Within MACE-MPA-0 (machine-learned potential), orthorhombic PtPdSi<sub>2</sub> (Pmc2<sub>1</sub>, No. 26) is found to have a unit cell volume of 119.9 Å³ and a number of atoms in the cell of 8.
Within DFT-PBEsol, trigonal GeTaCSn (P3m1, No. 156) is found to have a conventional cell volume of 147.6 Å³, a number of atoms in the cell of 8 and a volume per atom of 18.45 Å³.
Within DFT-PBEsol, orthorhombic GaAl<sub>3</sub>PAs<sub>3</sub> (Amm2, No. 38) is found to have a unit cell volume of 355.5 Å³, a number of formula units Z of 2 and a volume per atom of 22.22 Å³.
orthorhombic Y<sub>3</sub>ScIn<sub>2</sub>N<sub>6</sub> (Pmmm, No. 47) was studied in SevenNet-l3i5 (machine-learned potential), where its volume of the unit cell (Z = 1) equals 165.0 Å³.
WC-type hafnium monosulfide was studied in DFT-PBE, where its unit-cell volume equals 34.35 Å³, its number of atoms in the cell equals 2 and its volume per atom equals 17.17 Å³.
cubic Sc<sub>3</sub>TiCo<sub>16</sub>Au<sub>4</sub> (P-43m, No. 215) was studied in DFT (r2SCAN) (remark: doubtful), where its volume of the conventional unit cell (Z = 1) equals 316.0 Å³ and its volume per atom equals 13.17 Å³.
Within DFT (r2SCAN), Co2VSn (Fm-3m) is found to have a unit cell volume (Z = 4) of 213.3 Å³.
Within r2SCAN+rVV10, tetragonal AgIn<sub>5</sub>Te<sub>8</sub> (P-42m, No. 111) is found to have a cell volume V (14 atoms) of 490.7 Å³.
trigonal platinum disulfide (P-3m1, No. 164) was studied in DFT (LDA), where its unit cell volume (Z = 1) equals 49.74 Å³.
Within DFT (r2SCAN), SrPd4F12 (Im-3) is found to have a volume of the conventional unit cell of 526.0 Å³ and a number of formula units Z of 2.
Within DFT-PBEsol, orthorhombic MgVPBr (Pmm2, No. 25) is found to have a conventional cell volume (4 atoms) of 97.08 Å³.
rhombohedral bismuth ferrite (R3c, No. 161) was studied in r2SCAN+U, where its unit-cell volume (hexagonal axes, Z = 6) equals 375.9 Å³.
Within PET-OMAD-S (machine-learned potential), trigonal MgCd<sub>2</sub>Zn<sub>3</sub>S<sub>3</sub>Se<sub>3</sub> (P31m, No. 157) is found to have a unit-cell volume of 277.2 Å³ and a number of atoms in the cell of 12.
Within DFT (LDA), tetragonal TiMnSe<sub>8</sub> (P422, No. 89) is found to have a cell volume of 201.8 Å³ and a number of atoms in the cell of 10.
Within DFT (r2SCAN), hexagonal LuAuSi (P-6m2, No. 187) is found to have a unit cell volume of 113.9 Å³, a number of formula units Z of 2 and a volume per atom of 18.99 Å³.
Within DFT (r2SCAN), triclinic Ag<sub>2</sub>Nb<sub>4</sub>O<sub>11</sub> (P-1, No. 2) is found to have a unit cell volume (Z = 1) of 226.8 Å³ and a volume per atom of 13.34 Å³.
Within MS-PBEl, tetragonal tungsten trioxide (P4/nmm, No. 129) is found to have a unit cell volume (Z = 2) of 114.2 Å³.
half-Heusler LuNiBi was studied in DFT (r2SCAN), where its unit cell volume equals 257.0 Å³, its number of atoms in the cell equals 12 and its volume per atom equals 21.42 Å³.
Within DFT-PBEsol, SrTiO3 (R-3c) is found to have a unit-cell volume (hexagonal axes, Z = 6) of 354.2 Å³.
Within DFT (r2SCAN), orthorhombic SrYAuS<sub>3</sub> (Cmcm, No. 63) is found to have a conventional cell volume of 549.3 Å³ and a number of formula units Z of 4.
orthorhombic Mg<sub>2</sub>Zn<sub>3</sub>O<sub>5</sub> (Imm2, No. 44) was studied in rigid-ion Morse (force field), where its conventional cell volume equals 236.8 Å³ and its number of formula units Z equals 2.
BaCoMnOS2 (P21/m) was studied in hybrid DFT (HSE06), where its volume of the unit cell equals 259.9 Å³ and its number of atoms in the cell equals 12.
Within r2SCANh, Pb3GeO5 (P21) is found to have a volume of the unit cell (18 atoms) of 309.8 Å³ and a volume per atom of 17.21 Å³.
orthorhombic BaSnBi<sub>2</sub> (Cmcm, No. 63) was studied in MACE-MPA-0 (machine-learned potential), where its unit cell volume (Z = 4) equals 576.0 Å³.